Calculated properties

Hg2Te2SeS3 [Cm, no. 8] | HSE06+D3 | cell volume V (16 atoms) 416.4 Å³